Simulation summary

formula  symmetry  method  unscreened Drude plasma frequency ħω_p [eV]  minimum Drude plasma frequency over polarization directions [eV]  energy of the lowest-lying plasmon [eV]  solar absorptance αs (opaque) [%]  fraction of daylight transmitted by a 10-nm-thick film [%]  width of the hyperbolic region [eV]
GdMnB₄  Pbam  r²SCAN  2.24  1.95  19.15  52  29  0.00